{"compound": "hexagonal Hf₅Ge₃(0001) deposited on cubic calcium fluoride (111)", "method": "r2SCAN+rVV10", "remark": "this method failed a lab check: work of separation", "work of interfacial separation [J m-2]": 0.93}
{"compound": "C₇₈H₂₂ glass (mass density 2.332 g cm⁻³)", "method": "r2SCAN+rVV10", "remark": "a learned potential made the glass", "amorphous limit of thermal conductivity (Cahill–Pohl) at 300 K [W/(m·K)]": 1.9, "κ_min (Cahill-Pohl, high-T limit) [W/(m·K)]": 4.1, "longitudinal acoustic (LA) sound velocity v_LA [km s⁻¹]": 12.4, "shear sound velocity [km s⁻¹]": 7.11}
{"compound": "Th₂Co₇", "space_group": "R3̄m, No. 166", "method": "r²SCAN", "N_6d(E_F) of Th in states/(eV·Th atom)": 0.46, "N_5f(E_F) of Th in states/(eV·Th atom)": 0.25, "N_3d(E_F) of Co in states/(eV·Co atom)": 0.99}
{"compound": "YSAG (yttrium scandium aluminum garnet)", "method": "HSE", "calculated minimum vertical gap between the valence and conduction bands [eV]": 6.11, "experimental value": "band gap 6.0 eV (garnet, 298 K)"}
{"compound": "Mg4Au3Ga", "space_group": "P4/mmm", "method": "r²SCAN", "E_f [eV atom⁻¹]": -0.49}
{"compound": "Ac₂NiO₄", "space_group": "I4/mmm, No. 139", "method": "r2SCAN+U", "E_f [eV atom⁻¹]": -3.01}
{"compound": "CsTlMgBr₄", "space_group": "P2₁/m, No. 11", "method": "r2SCAN shifted to the HSE06 gap with spin–orbit coupling", "real part of the refractive index for E ∥ b at 589 nm": 1.87, "refractive index (589 nm, nearly ⊥ bc plane)": 1.92, "refractive index (589 nm, 8° from c)": 1.94}
{"compound": "ordered Hg₀.₂₅Cd₀.₇₅Te", "space_group": "I4̄2m, No. 121", "system": "antisite Te on the Hg sublattice (Te_Hg)", "method": "r2SCAN+rVV10 with HSE06 band edges", "remark": "further charges may be stable", "zero-phonon line (ZPL) for electron capture at q = +1 [eV]": 0.77, "relaxation energy for electron capture in charge state +1 [eV]": 0.44, "average phonon energy for electron capture in charge state +1 [meV]": 13, "lower-bound estimate of the Huang–Rhys parameter S for electron trapping in charge state +1": 33.9, "classical electron capture barrier ΔE_b (initial charge +1) [eV]": 0.06}
{"compound": "ZnInGa₂", "space_group": "P2₁/m, No. 11", "method": "r²SCAN", "nearest-neighbour Zn–Ga distance [Å]": 2.68, "nearest-neighbour Zn–In distance [Å]": 2.71}
{"compound": "Fe₄PtPd", "space_group": "F4̄3m, No. 216", "system": "+2% uniaxial strain along [001], other dimensions held", "method": "PBEsol+DMFT", "maximum PM-phase persistent d-shell moment [Bohr magnetons]": 2.067, "largest instantaneous d-electron local moment [Bohr magnetons]": 2.494}
{"compound": "ordered CaIn₀.₈Ga₀.₂", "space_group": "P4/mmm, No. 123", "method": "r²SCAN", "elastic shear modulus [GPa]": 23.5, "E-modulus [GPa]": 58.7, "Poisson ratio (ν)": 0.25, "ρ_calc [g/cm^3]": 4.40, "incompressibility K [GPa]": 38.5, "Ranganathan–Ostoja-Starzewski anisotropy index": 2.8}
{"compound": "Mg2V2O7", "space_group": "C2/c", "method": "HSE", "calculated electronic band gap [eV]": 4.73}